First-principles data

formula  space group  system  method  remark  result
Ca2BiNbO6  Cmc21  -  r2SCAN  -  electron effective mass 0.95 electron masses
Ba₂CdSb₂  #36  metal: Cd  r2SCAN+rVV10  -  reduction limit against Cd 0.02 V; capacity for Cd of the first step of reduction 1020 mAh/g; oxidation limit against Cd 0.23 V; capacity for Cd of the first step of oxidation 21 mAh/g
BaCoP2O7  P-1  neutral Ba vacancy, Ba-rich  r2SCAN+U  -  change of net moment 2 μB
ordered CuGaSe₀.₅S₁.₅  #5  CB electrons  r2SCAN+SOC  -  Seebeck coefficient at 600 K (doping 1e+18 per cm³) -351 μV/K; Seebeck coefficient at 600 K (doping 1e+19 per cm³) -169 μV/K; Seebeck coefficient at 600 K (doping 1e+20 per cm³) -56 μV/K
NiZn₃  #194  -  r2SCAN  -  field gradient Vzz (Ni) -0.94 ×10²¹ V/m²; field gradient's asymmetry (Ni) 0.00; quadrupole coupling size (Ni) 3.70 MHz; highest NQR line (Ni) 1.85 MHz; field gradient Vzz (Zn) 1.32 ×10²¹ V/m²; field gradient's asymmetry (Zn) 0.44
Mg6ZrO8  Fm-3m  F on O's site, site 24e at 0.24 0 0  r2SCAN with HSE06 band edges  further charges may be stable; The perfect crystal gains by a distortion that a defect or a carrier set off in another calculation, so it is probably unstable at 0 K, and these numbers are for the undistorted form  emission width at 300 K (hole capture at charge 0) 0.78 eV
LaAu₄In₃  #166  -  r2SCAN  -  electrons per atom (filled shells, In 5s) 1.3; band centre from the Fermi level (filled shells, In 5s) -5.66 eV; electrons per atom (filled shells, In 5p) 2.2; band centre from the Fermi level (filled shells, In 5p) -3.68 eV
RbAg₂NbCl₈  #2  -  r2SCAN+rVV10 shifted to the HSE06 gap  -  refractive index at 589 nm (at 41° from a) 1.77; refractive index at 589 nm (at 35° from b) 2.12; refractive index at 589 nm (nearly perpendicular to the ab plane) 2.26